Simulation summary

Task: estimate the r²SCAN result for La8RhSb2 (C2/m).
Answer: N(EF) with SOC 0.75 per eV per atom

Task: estimate the r²SCAN result for κ-Hf9Re4B.
Answer: N(EF) with SOC 0.57 per eV per atom

Task: estimate the r²SCAN+rVV10 result for TlSnGe2Br8 (P-1).
Answer: N(EF) with SOC 0.19 per eV per atom

Q: What does r²SCAN give for Cr5Rh6Pt (Immm)?
A: The N(EF) with SOC is 0.81 per eV per atom and the E_coh with spin-orbit coupling is 4.69 eV atom⁻¹.

Task: estimate the r²SCAN result for Hf5Nb (P-62m).
Answer: N(EF) with SOC 1.13 per eV per atom and E_coh with spin-orbit coupling 5.99 eV atom⁻¹

Q: What does r²SCAN give for Cs3NaTl2F9 (P-3m1)?
A: The N(EF) with SOC is 0.11 per eV per atom.

Q: What does r²SCAN give for V2Pd5Pt5 (C2/m)?
A: The N(EF) with SOC is 0.98 per eV per atom.

Task: estimate the r²SCAN result for In5GaBi (P4/mmm).
Answer: N(EF) with SOC 0.51 per eV per atom

Q: What does r²SCAN give for NaIrIn5 (P4/mmm)?
A: The N(EF) with SOC is 0.35 per eV per atom.

Task: estimate the r²SCAN result for Hf2CoIr2CuGa2 (P-4m2).
Answer: N(EF) with SOC 0.42 per eV per atom

Q: What does r²SCAN give for La6AuAl2 (P-62m)?
A: The N(EF) with SOC is 1.21 per eV per atom.

Task: estimate the r²SCAN result for Ca2Rh3AuSn4 (P-4m2).
Answer: N(EF) with SOC 0.58 per eV per atom

Task: estimate the r²SCAN result for ScHf2Zr3 (P-62m).
Answer: N(EF) with SOC 0.65 per eV per atom and E_coh with spin-orbit coupling 5.47 eV atom⁻¹

Task: estimate the r²SCAN result for Ti3Rh2Au3 (P-62m).
Answer: N(EF) with SOC 0.74 per eV per atom

Task: estimate the r²SCAN result for Ce5Th3N8 (R-3m).
Answer: N(EF) with SOC 0.73 per eV per atom

Task: estimate the r²SCAN+rVV10 result for Sb4AsTe7 (P-3m1).
Answer: N(EF) with SOC 0.38 per eV per atom

Task: estimate the r²SCAN result for BaIn3Sn (Imm2).
Answer: N(EF) with SOC 0.25 per eV per atom

Q: What does r²SCAN give for ZrSiSb (P4/nmm)?
A: The N(EF) with SOC is 0.34 per eV per atom.

Task: estimate the r²SCAN result for Mn3RhPt4 (Cmmm).
Answer: N(EF) with SOC 0.59 per eV per atom and E_coh with spin-orbit coupling 5.01 eV atom⁻¹

Task: estimate the r²SCAN result for Yb3Rh4Ge13 (Pm-3n).
Answer: N(EF) with SOC 1.02 per eV per atom

Task: estimate the r²SCAN result for Ba12IrAu6 (R-3).
Answer: N(EF) with SOC 0.65 per eV per atom

Q: What does r²SCAN+rVV10 give for Y2SnTe (P4/mmm)?
A: The N(EF) with SOC is 0.22 per eV per atom.

Task: estimate the r²SCAN result for NiPt8Ga2 (C2/m).
Answer: N(EF) with SOC 0.75 per eV per atom

Task: estimate the r²SCAN result for TaRh2Ir (P4/mmm).
Answer: N(EF) with SOC 0.39 per eV per atom and E_coh with spin-orbit coupling 6.79 eV atom⁻¹

Task: estimate the r²SCAN result for Rb3NaPb2F9 (P-3m1).
Answer: N(EF) with SOC 0.22 per eV per atom

Q: What does r²SCAN give for Y2Ni4SnGe3 (P-4m2)?
A: The N(EF) with SOC is 0.55 per eV per atom.

Task: estimate the r²SCAN result for Ni2Pt9In (P4/mmm).
Answer: N(EF) with SOC 1.10 per eV per atom

Task: estimate the r²SCAN result for Pt5ZnGa2 (Cmmm).
Answer: N(EF) with SOC 0.16 per eV per atom

Q: What does r²SCAN give for Sc4InC2Sb (P-6m2)?
A: The N(EF) with SOC is 0.30 per eV per atom.

Q: What does r²SCAN give for Sr3IrGa (Pmmn)?
A: The N(EF) with SOC is 0.63 per eV per atom.

Q: What does r²SCAN give for FeNiIr2 (I-4m2)?
A: The N(EF) with SOC is 0.74 per eV per atom and the E_coh with spin-orbit coupling is 5.56 eV atom⁻¹.

Q: What does r²SCAN+rVV10 give for Hg2ZnTe3 (Cc)?
A: The N(EF) with SOC is 0.006 per eV per atom.